First-principles data

Q: What does DFT (PBEsol) give for aluminum antimonide (AlSb) (Cmcm)?
A: The cell volume V (Z = 4) is 183.4 Å³.

Q: What does r²SCAN+rVV10 give for ditellurium bromide (Te2Br) (Imm2)?
A: The cell volume V (Z = 4) is 403.6 Å³.

Task: estimate the DFT (r2SCAN) result for Fe24Zr5 (I-43m).
Answer: cell volume V 788.2 Å³, number of formula units Z 2 and volume per atom 13.59 Å³

Q: What does AM05 give for IrNbRu5Ta (Pmm2)?
A: The cell volume V (Z = 1) is 114.1 Å³.